trigonal VScLiCl6 (space group No. 163) by r²SCAN with spin–orbit coupling => orbital moment of V for c-axis magnetisation -0.024 Bohr magnetons, V orbital moment for magnetization along [1 −1 0] -0.023 Bohr magnetons
monoclinic TlPaB2O6 (space group No. 15) by HSE06 => theoretical smallest valence-to-conduction band separation at the same k-point 4.74 eV, theoretical energy gap including spin-orbit interaction 4.65 eV, theoretical minimum direct band gap with spin-orbit coupling 4.65 eV
tilasite (CaMgAsO4F), temperature: 300 K by r2SCAN => κL,a 2.6 W/m-K, b-axis lattice thermal conductivity 2.3 W/m-K, phonon thermal conductivity parallel to c 2.2 W/m-K
monoclinic carborundum (space group No. 8) by HSE06 => theoretical band gap 0.00 eV; vs expt.: SiC (4H, P63mc): band gap = 3.3 eV
tetragonal Sr3SbSe4 (space group No. 139) by r²SCAN+rVV10 => Sb 5s orbital occupancy per atom 1.9, occupied Sb 5s band centre relative to EF -9.29 eV, Sb 5p orbital occupancy per atom 2.8, Se 4p orbital occupancy per atom 5.1, occupied Se 4p band centre relative to EF -3.53 eV
cubic In5Mg3Ni4 (space group No. 215) by PET-OMat-S (machine-learned potential) => lowest ω_opt(Γ) (< 0 if imaginary) 82.09 cm^-1
trigonal Cd5Te4Se (space group No. 156), temperature: 300 K by r²SCAN+rVV10 => frequency ω at which the normalized cumulative κL of 100 nm grains reaches 50% 32 cm^-1, frequency ω at which the normalized cumulative κL of 100 nm grains reaches 90% 86 cm^-1
cubic Fe4Y3Si4 (space group No. 217) by r2SCAN => EFG tensor eigenvalue Vzz for Y -15.3 ×10²¹ V/m², EFG asymmetry (Y) 0.00, EFG tensor eigenvalue Vzz for Fe -2.95 ×10²¹ V/m², EFG asymmetry (Fe) 0.00, EFG tensor eigenvalue Vzz for Si -4.53 ×10²¹ V/m², EFG asymmetry (Si) 0.00
orthorhombic MnVTi (space group No. 74) by r2SCAN => shear modulus 71.5 GPa, E 176 GPa, Poisson's ratio (μ) 0.23, mass density 5.92 g/cm³, bulk modulus −V(∂P/∂V) 109 GPa, universal anisotropy factor AU 0.18
V3O5 (space group P-1) by r²SCAN+U => E_form -2.52 eV/atom; vs expt.: V3O5 (P2/c): formation enthalpy = -462 kcal/mol, or -2.5 eV/atom (298 K)
orthorhombic FeNbP (space group No. 62) by r²SCAN with spin–orbit coupling (remark: The undoped crystal's own electrons and holes change the coefficient by 10 μV/K or more up to 10²¹ per cm³ at 300 K, up to 10²¹ at 600 K and up to 10²¹ at 900 K, and the second set's often at heavier doping and lower temperature too. Those values, of which some even have their sign reversed, hang on the overlap, and on giving electrons and holes the same relaxation time. r2SCAN can close a real gap) => intrinsic c-axis conductivity per unit relaxation time (σc/τ) at room temperature 64 ×10¹⁸ per Ω m s, intrinsic c-axis conductivity per unit relaxation time (σc/τ) at T = 600 K 64 ×10¹⁸ per Ω m s, intrinsic c-axis conductivity per unit relaxation time (σc/τ) at T = 900 K 65 ×10¹⁸ per Ω m s
triclinic Pr5Si2O17Se3F (space group No. 2), Zr on the Pr site, most favourable growth environment for this defect, position 2i, (x, y, z) = (0.35, 0.47, 0.26) by r²SCAN with HSE06 band edges => defect formation energy E^f for a mid-gap Fermi level 1.81 eV